Simulation summary

Task: estimate the r2SCAN+rVV10 result for GeNb3S6 (P63/mcm).
Answer: lowest plasma energy Ep over electric-field directions 0.97 eV, solar absorptance of a flat surface 65 %, plasmonic figure of merit −ε′/ε″ at 633 nm 0.00, reflectivity R(λ = 633 nm) 40 %, visible light transmittance of a film 10 nm thick 35 % and reflectance difference between polarizations at 633 nm 6 points

Task: estimate the r2SCAN result for Zr2Cu2Cd (P4/mbm).
Answer: formation enthalpy -0.19 eV atom⁻¹

Q: What does r2SCAN give for AgScMo2O8 (P-3m1)?
A: The ρ is 4.20 g cm⁻³, the E_hull (compound itself excluded from the hull) is 24 meV atom⁻¹ and the E_coh is 5.66 eV atom⁻¹.

Task: estimate the PBE0 result for RbCdZrF7 (Cmcm).
Answer: formation enthalpy -3.32 eV atom⁻¹

Q: What does r2SCAN+U give for cryolite-type sodium hexafluoronickelate(III)?
A: The ρ is 3.38 g cm⁻³ and the E_hull (compound itself excluded from the hull) is -17 meV atom⁻¹.

Task: estimate the GW (G0W0@PBEsol) result for Li2ZrN2 (P-3m1) (+0.8% biaxial strain in the (0001) plane).
Answer: theoretical direct band gap 3.434 eV

Q: What does PBEsol give for MgPdSn (F-43m) (wavelength: 633, thickness: 10)?
A: The CIELAB yellow-blue coordinate b* is 57, the C*ab is 57, the solar absorptance of a flat surface is 23 %, the VLT of a 10 nm film is 72 % and the spectral width of the hyperbolic region is 0.00 eV.

Task: estimate the r2SCAN result for strontium disilicide (P6/mmm) (at the lattice parameters of SrGa2).
Answer: average nearest-neighbor distance 2.812 Å and avg. NN distance at the Si site (3 neighbors) 2.492 Å